First-principles data

r2SCAN meta-GGA run on α′-Ag3In [Pm-3m], (100) surface, ending in half a plane of AgIn over 2 Ag finished: work function = 4.04 eV
r2SCAN meta-GGA run on AlB2-type UB2, (10-10) facet finished: work function = 2.64 eV [measured: UB2 (P6/mmm): work function 3.3 eV (thermionic emission)]
r2SCAN meta-GGA run on ScCo2 [Fd-3m], (110) surface, ending in half a plane of Co over ScCo finished: work function = 3.89 eV
r2SCAN meta-GGA run on ErMn6Sn6 [P6/mmm, hexagonal], (10-11) facet finished: work function = 4.36 eV
r2SCAN meta-GGA run on Lu2NiIn2Sn4 [Cmmm, orthorhombic], (130) facet, without spin polarization finished: work function = 4.28 eV
EV93 run on WSi2C3 [Imm2], (100) surface, 9.1 Å film finished: work function = 4.24 eV
r2SCAN meta-GGA run on DyGaAl [P6_3/mmc, hexagonal], (11-24) facet finished: work function = 3.65 eV
HSE06 hybrid DFT run on YPt3As [I4mm], (100) surface, 8.0 Å film finished: work function = 3.95 eV
r2SCAN meta-GGA run on Cu2ScSe3 [C2/m], (10-1) surface finished: work function = 5.35 eV
HSE06+D3(BJ) run on Hf2VS4Te2 [C2/m, monoclinic], isolated sheet, 1L finished: work function = 6.09 eV
r2SCAN meta-GGA run on Y4CS2 [Cmmm, orthorhombic], (110) facet, 2 Y termination above CS finished: work function = 3.89 eV
r2SCAN meta-GGA run on BaPtZnSn2 [P4/nmm], (001) surface, ending in Ba over Sn finished: work function = 2.09 eV
r2SCAN meta-GGA run on γ-SrRh2As2, (101) facet, film thickness 19.1 Å finished: work function = 4.29 eV
r2SCAN meta-GGA run on TaRuPd2 [P4/mmm, tetragonal], (100) facet, a half layer of RuPd termination above TaPd finished: work function = 4.24 eV
r2SCAN meta-GGA run on CaPdBi [Pnma, orthorhombic], (201) facet finished: work function = 3.43 eV
r2SCAN meta-GGA run on Hf2GaAl [C2/m, monoclinic], (112) facet finished: work function = 4.54 eV
r2SCAN meta-GGA run on BaMg5Pt2 [Immm, orthorhombic], (010) facet, film thickness 4.1 Å finished: work function = 3.10 eV
r2SCAN meta-GGA run on La2Rh3Zn [P6_3/mmc, hexagonal], (10-10) facet, film thickness 14.5 Å finished: work function = 2.84 eV
r2SCAN meta-GGA run on CaPt4Si2 [Pnma], (410) surface finished: work function = 4.24 eV
r2SCAN meta-GGA run on Ti9O2N4 [P-3c1], (0001) surface, ending in N over 3 Ti and N finished: work function = 4.74 eV
HSE06 hybrid DFT run on PtZn3 [Pmmn, orthorhombic], (100) facet, film thickness 4.4 Å finished: work function = 4.37 eV
r2SCAN meta-GGA run on SrCaGa2N2 [P4mm], (110) surface, ending in SrCaGa2N2 over SrCaGa2N2 finished: work function = 3.05 eV
r2SCAN meta-GGA run on FeTi4S8 [C2/m], (20-1) surface, ending in Fe over 4 S finished: work function = 3.80 eV
r2SCAN meta-GGA run on Fe5B2 [Cmmm, orthorhombic], (001) facet, Fe2B2 termination above 3 Fe finished: work function = 4.21 eV
r2SCAN meta-GGA run on Y2Co12P7 [P-6, hexagonal], (10-10) facet, Co termination above P and Y finished: work function = 3.77 eV
r2SCAN meta-GGA run on Y6RhZn5 [Cmmm], (010) surface, 7.4 Å film finished: work function = 3.53 eV
r²SCAN+rVV10 run on YZr2NbFe8 [P-4m2, tetragonal], (110) facet finished: work function = 3.62 eV
r2SCAN meta-GGA run on GdMg3 [Fm-3m, cubic], (100) facet, GdMg termination above 2 Mg finished: work function = 3.24 eV
r2SCAN meta-GGA run on TbIrIn [P-62m], (11-21) surface, ending in IrIn over Tb finished: work function = 3.95 eV
r2SCAN meta-GGA run on Co3P [P4/nmm], (100) surface finished: work function = 4.47 eV
r2SCAN meta-GGA run on Ru3Al2B2 [Cmmm, orthorhombic], (110) facet, Al termination above B finished: work function = 4.55 eV
r2SCAN meta-GGA run on PrIn2Bi [P4/mmm, tetragonal], (110) facet finished: work function = 3.81 eV